DFT results

At the PBEsol level, RuNiCu (Imm2) shows a volume of the conventional unit cell of 70.95 Å³ and a number of formula units Z of 2.
According to mBEEF, La2PtCu (Amm2) has a volume of the unit cell of 197.7 Å³ and a number of atoms in the cell of 8.
According to r2SCAN, Ti2TaNb2B6 (Cmmm) has a volume of the unit cell (Z = 2) of 229.2 Å³.
At the r2SCAN+D3(BJ) level, Al2SSe2 (Cc) shows a conventional cell volume (Z = 4) of 474.5 Å³ and a volume per atom of 23.72 Å³.
At the r2SCAN level, Pt2Al3 (P-3m1) shows a unit cell volume of 79.65 Å³ and a number of atoms in the cell of 5.
According to r2SCAN, Ba2LuCu3O6 (P4/mmm) has a unit-cell volume of 174.2 Å³ and a number of formula units Z of 1.
According to LDA, cubic lead hafnium oxide has a conventional cell volume (5 atoms) of 68.09 Å³.
At the PET-OMat-S (machine-learned potential) level, HfVSi2O7 (C2) shows a unit cell volume of 264.5 Å³, a number of formula units Z of 2 and a volume per atom of 12.02 Å³.
According to r2SCAN+rVV10, rhombohedral Ba2BiTaO6 has a unit cell volume (hexagonal axes) of 468.5 Å³, a number of formula units Z of 3 and a volume per atom of 15.62 Å³.
At the r2SCAN level, layered hexagonal aluminium nitride shows a volume of the conventional unit cell of 38.73 Å³ and a number of atoms in the cell of 4.
According to PET-OMat-S (machine-learned potential), ordered Hg0.5Zn0.5S (P6_3mc) has a unit cell volume (8 atoms) of 187.4 Å³ and a volume per atom of 23.42 Å³.
At the r2SCAN+rVV10 level, Dy3TiBi5 (P6_3/mcm) shows a volume of the unit cell of 480.6 Å³ and a number of atoms in the cell of 18.
At the SevenNet-0 (machine-learned potential) level, lanthanum scandium oxide (P3m1) shows a unit cell volume (5 atoms) of 71.28 Å³.
According to PBEsol, L12 HfPt3 (Pm-3m) has a conventional cell volume (4 atoms) of 63.05 Å³.
According to r2SCAN, YScInN3 (Amm2) has a volume of the unit cell (Z = 4) of 362.1 Å³ and a volume per atom of 15.09 Å³.
At the r2SCAN level, UFe2Al10 (Cmcm) shows a cell volume V (Z = 4) of 798.2 Å³.
According to r2SCAN, Ag2Pt (P-3m1) has a conventional cell volume of 49.06 Å³ and a number of formula units Z of 1.
According to optB86b-vdW, TlBiCl6 (C2/m) has a volume of the conventional unit cell (Z = 2) of 465.8 Å³ and a volume per atom of 29.11 Å³.
According to LDA, PbSnSSe (P4/mmm) has a cell volume of 101.0 Å³ and a number of formula units Z of 1.
According to SevenNet-0 (machine-learned potential), magnesium metasilicate (R32) has a cell volume V (hexagonal axes) of 265.1 Å³ and a number of atoms in the cell of 30.
At the r2SCAN level, K2AcIO6 (Fm-3m) shows a unit cell volume (40 atoms) of 644.8 Å³.
According to optPBE-vdW, platinum digermanide (Pnnm) has a unit cell volume (6 atoms) of 111.4 Å³.
According to WC, Zr3In (P6_3/mmc) has a cell volume V (Z = 2) of 173.5 Å³ and a volume per atom of 21.69 Å³.
According to r2SCAN, CsLuTe2 (R-3m) has a volume of the unit cell (hexagonal axes, 12 atoms) of 460.3 Å³.
At the LDA level, zinc(II) selenide shows a volume of the conventional unit cell of 172.5 Å³, a number of formula units Z of 4 and a volume per atom of 21.56 Å³.
At the PBEsol level, anti-NiAs-type niobium mononitride shows a unit-cell volume (4 atoms) of 41.75 Å³.
At the PBEsol level, CoNi2Ag (R-3m) shows a cell volume V (hexagonal axes) of 145.0 Å³, a number of atoms in the cell of 12 and a volume per atom of 12.08 Å³.
According to LDA, V2Mo (P-3m1) has a conventional cell volume (Z = 1) of 40.06 Å³ and a volume per atom of 13.35 Å³.
At the PBE level, Ta5Ga3C (P63/mcm) shows a conventional cell volume (Z = 2) of 276.7 Å³.
According to PBE, ZrCo5 (F-43m) has a unit-cell volume (Z = 4) of 304.1 Å³.
At the OFR2 level, AgCuAl6 (P4/mmm) shows a cell volume of 123.6 Å³ and a number of atoms in the cell of 8.
At the MACE-MPA-0 (machine-learned potential) level, ZrPtSi (F-43m) shows a conventional cell volume (12 atoms) of 229.3 Å³.